First-principles data

Al2CuGeO6 in P-3m1, no. 164 was studied in LDA, where its net magnetic moment equals 0.00 μB/formula unit.
Within r2SCAN+U, calcium chromite in C2/m, no. 12 is found to have a net moment of 0.00 μB/formula unit.
AlZn2PN4 in I-4, no. 82 was studied in r2SCAN, where its total magnetic moment per formula unit equals 0.00 μB.
Within r2SCAN, PtMn3 in I4/mmm, no. 139 is found to have a net moment m per formula unit of 0.00 Bohr magnetons.
Within PBE, NiIn2S4 in Fd-3m (remark: another spin order may be lower) is found to have a net magnetisation of 1.51 μB per formula unit.
NaKF2 in Pnma, no. 62 was studied in r2SCAN, where its total magnetic moment equals 0.00 μB per formula unit.
Within r2SCAN, calcium peroxide in P212121, no. 19 is found to have a magnetic moment of 0.00 μB per formula unit.
Within SOGGA, NiCr2SrF8 in Cmmm, no. 65 (remark: another spin order may be lower) is found to have a total magnetic moment per formula unit of 8.59 μB.
WAlO5 in P21/c, no. 14 was studied in r2SCAN+rVV10, where its total spin moment equals 0.00 μB per formula unit.
Within PBE, B2 ScRh in Pm-3m is found to have a net moment per formula unit of 0.00 μB.
CrMg4S5 in C2/m, no. 12 was studied in r2SCAN, where its magnetic moment equals 0.00 μB per formula unit.
V2CrLiO7 in C2, no. 5 was studied in r2SCAN+U, where its total spin moment per formula unit equals 3.00 μB.
MnCa4Se5 in I-4, no. 82 was studied in r2SCAN+rVV10 (remark: the magnetic order is undecided), where its net magnetic moment equals 5.0 μB/formula unit.
indium(I) chloride in Pa-3, no. 205 was studied in r2SCAN+rVV10, where its magnetic moment per formula unit equals 0.00 μB.
Within r2SCAN, MgSc3B4F in P3m1, no. 156 (remark: the magnetic order is undecided) is found to have a net moment m per formula unit of 0.22 Bohr magnetons.
Within r2SCAN+rVV10, K2TeS4 in P1, no. 1 is found to have a magnetic moment per formula unit of 0.00 μB.
Within r2SCAN, CdAcPO in P4/nmm, no. 129 is found to have a magnetic moment of 0.00 μB per formula unit.
LiCa3Al6O12 in Cmm2 was studied in r2SCAN, where its total magnetic moment per formula unit equals 0.00 μB.
Ir2NiRe2 in I4/mmm, no. 139 was studied in r2SCAN (remark: the magnetic order is undecided), where its magnetic moment equals 0.00 μB/formula unit.
Within r2SCAN, ZrHfC2 in P4/mmm, no. 123 is found to have a magnetic moment per formula unit of 0.00 μB.
Within r2SCAN, NiCuCa2N2 in P42/mnm, no. 136 is found to have a net magnetisation of 1.00 μB per formula unit.
Na2CuW2O8 in P-1 was studied in PBE (remark: doubtful; another spin order may be lower), where its net moment m per formula unit equals 1.00 Bohr magnetons.
RuNbMgLi in F-43m, no. 216 was studied in r2SCAN, where its magnetic moment equals 0.00 μB per formula unit.
CuRuSr2O6 in R3, no. 146 was studied in PBEsol+SOC (remark: another spin order may be lower), where its magnetic moment equals 0.99 μB/formula unit.
CoHf4Ge in P4/mcc, no. 124 was studied in r2SCAN, where its total spin moment equals 0.08 μB per formula unit.
Within OFR2, Ni4PtFeMn4 in P4mm, no. 99 (remark: another spin order may be lower) is found to have a magnetic moment of 20.42 μB per formula unit.
Within PBEsol, SrRh2Bi2 in P3221 is found to have a net magnetisation of 0.00 μB per formula unit.
Within PBEsol, CrIr3 in R-3m (remark: doubtful: two programs disagree under PBEsol; another spin order may be lower) is found to have a magnetic moment per formula unit of 1.06 μB.
RhPdNiAl in F-43m was studied in r2SCAN (remark: other calculations of this phase find no net moment), where its magnetic moment equals 1.03 μB per formula unit.
RhIrO4 in I41md was studied in r2SCAN, where its total magnetic moment equals 0.00 μB/formula unit.
Within r2SCAN, CoSr2Ge2 in C2/m, no. 12 is found to have a total spin moment of 0.00 μB per formula unit.
Within r2SCAN+U, Ni2AlO2(BO3) in Pbam is found to have a net moment per formula unit of 0.00 μB.